First-principles data

formula, symmetry, method, cv at 298 K [kJ/(kg K)]
BaGd2Se4, #62, r²SCAN+rVV10, 0.221
KPrO2, #166, DFT (r2SCAN), 0.417
ScNbNi2Sn2, #160, DFT (r2SCAN), 0.283
IrSbTe, #198, DFT (r2SCAN), 0.161
Cu3PS4, #121, DFT (r2SCAN), 0.504
Cu2In2Te3S, #5, r²SCAN+rVV10, 0.247
monoclinic Na3VF6, -, r²SCAN+U, 0.923
La3SbO4Cl4, #25, DFT (r2SCAN), 0.357
TlZn(SO4)Cl, #14, DFT (r2SCAN), 0.367
Ba2CuGaS4, #11, DFT (r2SCAN), 0.348
La3BO3N2, #62, DFT (r2SCAN), 0.341
ordered Hg0.5Cd0.5O, #12, DFT (r2SCAN), 0.246
Rb5TlCl6, #12, r²SCAN+rVV10, 0.347
SrCa4P8, #12, DFT (r2SCAN), 0.582
BaZn2Si2O7, #63, DFT (r2SCAN), 0.484
Ag2Ni3F8, C2/m, r²SCAN+U, 0.518